Simulation summary

At the r²SCAN level, CrVZr (space group Imma) shows an interband ε2 (0.5 eV) of 76, an interband ε2 (0.75 eV) of 46, an interband ε2 (1 eV) of 39, an interband ε2 (1.25 eV) of 42, an interband ε2 (1.5 eV) of 42 and an interband ε2 (2 eV) of 28. At the r2SCAN+rVV10 level, AgK₂GeBr₅ (space group Cmc2₁) shows an electron mass (along a) of 0.27 m_e and an electron mass (along c) of 1.4 m_e.